Simulation summary

Crystal & Functional & Interface energy [J/m²] \\
\hline
film of Ni$_{3}$B on β-Ga$_{2}$O$_{3}$(100) & DFT-r2SCAN & 2.42 \\